DFT results

Task: estimate the r²SCAN+U result for Sr2CrTcO6 (space group C2/m, monoclinic).
Answer: volume of the conventional unit cell (20 atoms) 237.0 Å³ and volume per atom 11.85 Å³

Task: estimate the GGA-PBEsol result for Cd5SSe4 (space group R3m).
Answer: unit cell volume (hexagonal axes) 822.4 Å³ and number of formula units Z 3

Q: What does SevenNet-l3i5 (machine-learned potential) give for Li2O (space group I41/amd, tetragonal)?
A: The cell volume (12 atoms) is 113.7 Å³.

Q: What does r²SCAN+rVV10 give for Y5Mn2Te2 (space group Cmcm, orthorhombic)?
A: The volume of the conventional unit cell (36 atoms) is 947.5 Å³.

Task: estimate the LAK result for NbN (space group Fm-3m, cubic).
Answer: cell volume V (8 atoms) 88.16 Å³

Task: estimate the r²SCAN+U+rVV10 result for Tl3Cu2MnBr9 (space group P-3m1).
Answer: unit cell volume (Z = 1) 403.1 Å³

Q: What does GGA-PBEsol give for AlCoF6 (space group R-3)?
A: The unit cell volume (hexagonal axes) is 277.2 Å³, the number of formula units Z is 3 and the volume per atom is 11.55 Å³.

Task: estimate the r²SCAN result for In5GaSb6 (space group C222).
Answer: cell volume V 818.6 Å³, number of atoms in the cell 24 and volume per atom 34.11 Å³

Q: What does r²SCAN give for CaCoNi2 (space group R-3m, rhombohedral)?
A: The cell volume V (hexagonal axes, 36 atoms) is 525.6 Å³.

Q: What does GGA-PBEsol give for Mg3Se2Te (space group I-4m2, tetragonal)?
A: The unit cell volume is 340.8 Å³ and the number of formula units Z is 2.

Task: estimate the PET-MAD-S 1.6 (machine-learned potential) result for CsSnBi (space group P63mc, hexagonal).
Answer: unit-cell volume 264.8 Å³ and number of formula units Z 2

Q: What does PET-OMat-S (machine-learned potential) give for β-quartz GeO2?
A: The unit cell volume is 151.1 Å³, the number of atoms in the cell is 9 and the volume per atom is 16.79 Å³.

Task: estimate the r²SCAN result for LiMgSbO4 (space group I-42d, tetragonal).
Answer: cell volume 1247 Å³, number of formula units Z 16 and volume per atom 11.13 Å³

Q: What does HSE give for NaSr2InI2Br4 (space group P1, triclinic)?
A: The cell volume V (Z = 1) is 401.5 Å³ and the volume per atom is 40.15 Å³.

Task: estimate the SevenNet-0 (machine-learned potential) result for MgGeO3 (space group C2/m, monoclinic).
Answer: cell volume V (Z = 4) 225.7 Å³

Task: estimate the LDA result for PbCdSe2 (space group P3m1, trigonal).
Answer: conventional cell volume (Z = 1) 127.0 Å³

Q: What does r²SCAN give for Ba2Cu2O5 (space group Pmmm)?
A: The conventional cell volume is 127.1 Å³ and the number of atoms in the cell is 9.

Task: estimate the LDA result for In2GaAlSb3As (space group P1, triclinic).
Answer: cell volume V 233.0 Å³, number of formula units Z 1 and volume per atom 29.13 Å³

Q: What does r²SCAN give for RbNaSnO3 (space group C2/c, monoclinic)?
A: The unit cell volume (Z = 4) is 390.2 Å³.

Q: What does r²SCAN give for K3Bi3Ti4V2O18 (space group Pm)?
A: The cell volume is 393.3 Å³, the number of formula units Z is 1 and the volume per atom is 13.11 Å³.

Q: What does MACE-MPA-0+D3(BJ) (machine-learned potential) give for wolframite InTaO4 (space group P2/c, monoclinic)?
A: The unit cell volume (12 atoms) is 147.9 Å³ and the volume per atom is 12.33 Å³.

Q: What does r²SCAN give for NbOF (space group R-3, rhombohedral)?
A: The volume of the conventional unit cell (hexagonal axes) is 697.7 Å³, the number of atoms in the cell is 54 and the volume per atom is 12.92 Å³.

Task: estimate the AM05 result for Hf2ZrSnO8 (space group P-42m, tetragonal).
Answer: unit cell volume 133.1 Å³, number of formula units Z 1 and volume per atom 11.09 Å³

Q: What does r²SCAN give for Ba2BiNiO6 (space group Fm-3m, cubic)?
A: The unit cell volume is 544.8 Å³ and the number of formula units Z is 4.